Mg3CdHg2Se2Te4 [P1] by PET-OMat-S (machine-learned potential) => bulk modulus 37 GPa